Computed values

Q: What does EAM (force field) give for Zr2CuAl2 (space group P4/mbm, No. 127)?
A: The unit-cell volume is 185.5 Å³, the number of atoms in the cell is 10 and the volume per atom is 18.55 Å³.

Q: What does r2SCAN+rVV10 give for Mn(SH)Br (space group P3m1, No. 156)?
A: The unit-cell volume (4 atoms) is 78.76 Å³.

Q: What does MACE-MPA-0 (machine-learned potential) give for Ga3Cd2 (space group R-3m)?
A: The unit-cell volume (hexagonal axes) is 319.0 Å³ and the number of atoms in the cell is 15.

Q: What does r2SCAN give for RuZn6 (space group Fm-3m)?
A: The unit-cell volume (Z = 4) is 417.5 Å³.

Task: estimate the PET-OMAD-S (machine-learned potential) result for GeSc2Se2Te2 (space group Imm2).
Answer: unit-cell volume (Z = 2) 356.1 Å³

Task: estimate the MACE-MPA-0 (machine-learned potential) result for Lu3O (space group R-3c, No. 167).
Answer: unit-cell volume (hexagonal axes, Z = 6) 505.9 Å³ and volume per atom 21.08 Å³

Q: What does r2SCAN+D3(BJ) give for ScInTe3 (space group P3m1, No. 156)?
A: The unit-cell volume is 173.2 Å³ and the number of formula units Z is 1.

Q: What does MACE-MPA-0 (machine-learned potential) give for ZrGe2WO8 (space group Cmm2, No. 35)?
A: The unit-cell volume is 269.5 Å³, the number of formula units Z is 2 and the volume per atom is 11.23 Å³.